First-principles data

At the DFT (r2SCAN) level, intermetallic Ti$_3$Pd$_5$ (P4/mmm) (under uniaxial strain of +1.2% in the [100] direction) shows a theoretical VBM–CBM gap of 0.00 eV.
At the DFT (r2SCAN) level, palladium germanide (PdGe$_2$) (Fm$\bar{3}$m) shows a bulk modulus of 111 GPa.
According to r2SCAN+rVV10, C$_6$H$_{16}$MgO$_8$ (P2$_1$/c) has an elastic modulus c$_{46}$ of 0.3 GPa.
According to r2SCAN+rVV10, intermetallic Sc$_2$Pd$_5$Bi$_3$ (Pm) has a magnetization M of 0.00 μ_B/atom.
According to Boltzmann equation in r2SCAN, CuBS2 (I-42d) has a wave-like tunneling fraction of the lattice thermal conductivity at 300 K calculated with r2SCAN of 1.93 %, a lattice thermal conductivity anisotropy ratio κ$_{max}$/κ$_{min}$ at 300 K (BTE, r2SCAN) of 1.17, a lattice thermal conductivity along the least conductive direction at 300 K (BTE, r2SCAN) of 11.00 W/(m·K), a mean relative phonon linewidth at 300 K (r2SCAN) of 1.6 % and a κ$_l$,avg (300 K, phonon BTE, r2SCAN) of 11.61 W/(m·K).
According to hybrid DFT (HSE06), the (100) surface of Zr2PtGa2 (P4/mbm) (9.7 Å film) has a theoretical VBM–CBM gap of 0.00 eV.
At the r2SCAN+rVV10 level, C2H7CuNO6P2 (P21/c) shows a Bader partial charge averaged over N sites of -1.08 e, a Bader partial charge averaged over H sites of 0.31 e, a Bader partial charge averaged over Cu sites of 1.24 e, a Bader partial charge averaged over C sites of -0.35 e, a Bader partial charge averaged over P sites of 3.66 e and a Bader partial charge averaged over O sites of -1.49 e.
At the r2SCAN+rVV10 level, HgBeTe2 (I-42d) shows an average on-site harmonic force constant for mercury of 68 N/m, an average on-site harmonic force constant for beryllium of 95 N/m and an average on-site harmonic force constant for tellurium of 124 N/m.
At the DFT (r2SCAN) level, F migration by the vacancy mechanism in ZrO2 (tetragonal, on O's site, paired with a vacancy of O, charge +1) (remark: At the highest saddle the closed shell isn't the lowest electronic state; this method missed its lab check) shows an E$_m$ in the (0 0 1) plane of 1.78 eV.
At the r2SCAN+rVV10 level, Sr4LaTe5 (I4/mmm) shows a reflectance (λ = 450 nm) of 23 %, a reflectance (λ = 550 nm) of 17 %, a reflectance (λ = 633 nm) of 15 % and a reflectance (λ = 650 nm) of 14 %.
At the DFT (r2SCAN) level, lithium ytterbium tungsten oxide (LiYbW$_2$O$_8$) (P2/c) shows an energy above the convex hull of 0.0 meV per atom, an E$_{coh}$ of 6.17 eV atom⁻¹, a crystallographic density D$_x$ of 7.83 g/cm3 and a spin-orbit-corrected formation energy per atom of -2.652 eV atom⁻¹. Measurements on it find a density of 7.89 g/cm³ (single crystal, X-ray density).
At the r2SCAN+rVV10 level, C10H10FeN4O10 (P-1) shows a magnetization M of 0.11 μ_B/atom.
According to PET-OMat-S (machine-learned potential), KLuIn2Br6 (R3) has a polycrystalline shear modulus in the Voigt-Reuss-Hill approximation of 3.22 GPa, a Young's modulus (Voigt–Reuss–Hill average) of 8.84 GPa, an elastic tensor component C$_{11}$ of 18.31 GPa, an elastic tensor component C$_{12}$ of 13.60 GPa, an elastic tensor component C$_{13}$ of 8.82 GPa and an elastic tensor component C$_{33}$ of 11.95 GPa.
According to hybrid DFT (HSE06), GeO$_4$Si (P1) has a theoretical VBM–CBM gap of 6.41 eV.
According to hybrid DFT (HSE06), radium europium niobium oxide (Ra$_3$EuNb$_2$O$_9$) (P$\bar{3}$m1) has a theoretical E$_g$^dir of 0.64 eV.
At the r2SCAN+rVV10 with HSE06 band edges level, a C-for-O substitution ($\mathrm{C_{O}}$) in GeO (Pca2$_1$) (under the most favorable growth conditions for the defect) (remark: further charges may be stable) shows a defect formation energy at the valence band maximum (q = -1) of 4.25 eV and a defect formation energy at the valence band maximum (q = -2) of 5.62 eV.
According to hybrid DFT (HSE06), interstitial P in B-Ta2O5 (C2/c) (remark: further charges may be stable) has a charge-state transition level (5+/3+) referenced to the VBM of 3.02 eV, a charge-state transition level (5+/3+) under the CBM of 1.68 eV, a charge-state transition level (3+/−) referenced to the VBM of 4.05 eV and a charge-state transition level (3+/−) under the CBM of 0.65 eV.
At the DFT (r2SCAN) level, Ag2TiTe3O12 (C2/m) shows a theoretical direct gap E$_g$,dir with spin-orbit coupling included of 1.41 eV.
According to PET-OMat-S+D3(BJ) (machine-learned potential), S$_5$TeZr$_3$ (R3) has a ΔH$_f$ of -1.53 eV atom⁻¹.
At the r2SCAN+rVV10 level, GeNa$_2$Se$_4$Zn (I$\bar{4}$) shows a size of the Ge NMR quadrupolar coupling C$_Q$ of 13.0 MHz, a maximum germanium nuclear quadrupole resonance (NQR) frequency of 2.17 MHz, an electric field gradient V$_{zz}$ at Se of 32.1 ×10²¹ V/m² and a Se quadrupolar asymmetry parameter η$_Q$ of 0.43.
According to hybrid DFT (HSE06), the (111) facet of P$_2$S$_8$Zn$_3$ (P$\bar{4}$n2) (terminated by 4 S over 3 Zn, from the bulk band edges) has a surface ionization potential (IP) of 6.71 eV.
At the DFT (r2SCAN) level, intermetallic CaCu$_5$In (I$\bar{4}$m2) shows a free-carrier plasma frequency of 4.82 eV, a Fermi velocity v$_F$ (rms) of 6.31 ×10⁵ m/s, a ρλ of 14.9 ×10⁻¹⁶ Ω m², a smallest principal plasma frequency of 4.37 eV, a Drude plasma energy (maximum over directions) of 5.03 eV and a ρ × λ (best axis) of 13.8 ×10⁻¹⁶ Ω m².
According to DFT (r2SCAN), intermetallic LiTl (Cmcm) (non-spin-polarized) has a crystallographic density D$_x$ of 8.18 g/cm3, an E$_{coh}$ of 2.01 eV atom⁻¹ and a DOS at the Fermi level of 0.291 per eV per atom.
According to DFT (r2SCAN), intermetallic V$_3$IrRh (I4mm) has a mean atomic volume of 13.6 Å^3/atom.